Task: estimate the AM05 result for Mg2CuAlSe4 (I-42m).
Answer: polycrystalline shear modulus in the Voigt-Reuss-Hill approximation 20.35 GPa, Young's modulus (Voigt–Reuss–Hill average) 54.47 GPa, C11 71.38 GPa, C12 47.45 GPa and C13 47.63 GPa